B4ScV in P6/mmm
functional: PET-OMAD-S (machine-learned potential)
lowest optical phonon frequency at Γ (imaginary shown as negative): 275.6 cm-1
isotropically averaged linear thermal expansion coefficient (TEC) at 300 K: 6.789 10⁻⁶/K
linear thermal expansion coefficient perpendicular to the c axis at 300 K: 5.413 10⁻⁶/K
CTE ∥ c at 300 K: 9.542 10⁻⁶/K
macroscopic Grüneisen parameter at 300 K: 1.460
Cp at 300 K: 93.48 J/(mol K)